compound, space group, theory, remark, result
Fe3Ni5, No. 166, PET-OMat-S (machine-learned potential), -, "unit cell volume (hexagonal axes, Z = 3) 266.3 Å³"
Fe3Pt4Ga, No. 47, DFT (r2SCAN), -, unit cell volume (Z = 1) 113.0 Å³
Cr4AgHgSe8, F-43m, optPBE-vdW, -, unit cell volume (Z = 4) 1278 Å³
CsKLaBiS4, P2/m, DFT-PBEsol, -, unit cell volume 235.1 Å³; number of atoms in the cell 8; volume per atom 29.38 Å³
La2CuFeO6, No. 14, r2SCAN+U, -, unit cell volume (Z = 2) 236.8 Å³
Ba3HgIn, No. 26, r2SCAN+rVV10, -, unit cell volume (10 atoms) 419.3 Å³
Cs2WO4, No. 121, DFT-PBEsol, -, unit cell volume (14 atoms) 449.9 Å³
Pb3HgSnS5, No. 107, DFT-PBEsol, -, unit cell volume (Z = 2) 487.5 Å³
Cs2ReCl6, Fm-3m, PET-OMat-S (machine-learned potential), -, unit cell volume (36 atoms) 1195 Å³; volume per atom 33.18 Å³
L21 Ni2NbAl, -, r2SCAN+D4, -, unit cell volume 209.0 Å³; number of formula units Z 4
Rb4Ni3RhO8, No. 38, DFT (r2SCAN), -, unit cell volume (32 atoms) 634.9 Å³
CaAsN, P21/m, PBE0, -, unit cell volume 109.8 Å³; number of atoms in the cell 6
TaMo3S8, No. 187, GFN1-xTB (tight binding), doubtful: it relaxed to a cell whose proportions differ from the given one's by over 8%, unit cell volume 211.8 Å³; number of formula units Z 1
KFeO(TeO3), No. 143, r2SCAN+rVV10, -, unit cell volume (7 atoms) 103.7 Å³
Ca2Ag, C2/m, DFT (r2SCAN), -, unit cell volume 384.4 Å³; number of atoms in the cell 12
VCr2Mn3, P4/mmm, DFT (r2SCAN), "doubtful: the cells may be in different spin or electronic states, so their differences needn't come from the stated change", unit cell volume (6 atoms) 66.75 Å³
Rb2MgICl3, No. 71, DFT (LDA), -, unit cell volume (Z = 2) 446.9 Å³
Dy3GaO6, Cmc21, DFT (r2SCAN), -, unit cell volume (Z = 4) 527.6 Å³
K3CdF6, No. 2, DFT (r2SCAN), -, unit cell volume (Z = 1) 178.3 Å³; volume per atom 17.83 Å³
ScAl2N3, No. 44, vdW-DF-C09, -, unit cell volume (Z = 2) 141.5 Å³
LiAlSi2O6, C2/c, BLYP, -, unit cell volume 410.8 Å³; number of atoms in the cell 40
MgCd3Te4, No. 9, PET-OMat-S (machine-learned potential), -, unit cell volume 1148 Å³; number of atoms in the cell 32; volume per atom 35.87 Å³
Rb3Dy3NpS8, No. 166, r2SCAN+rVV10, -, "unit cell volume (hexagonal axes, Z = 3) 1287 Å³"
TaW2MoS8, No. 25, PBE+D3(BJ), -, unit cell volume (12 atoms) 211.7 Å³